DFT results

SrCdCu4O6 (Pmm2, no. 25)
functional: HSE06
unit cell volume (12 atoms): 152.2 Å³